According to a test of r²SCAN+rVV10's magnetic order (no splitting calculated), CuI2O6 (P2_1/m) (remark: not an altermagnet) has a mean altermagnetic spin-splitting energy calculated with the HSE06 hybrid functional of 0.000 eV.

At the a test of r²SCAN's magnetic order (no splitting calculated) level, GeV4Te4S4 (F-43m) (remark: not an altermagnet) shows a mean altermagnetic spin-splitting energy calculated with the HSE06 hybrid functional of 0.000 eV.

According to DFT-HSE06, Co2Fe6VO20P3 (C2) has a mean altermagnetic spin-splitting energy calculated with the HSE06 hybrid functional of 0.249 eV.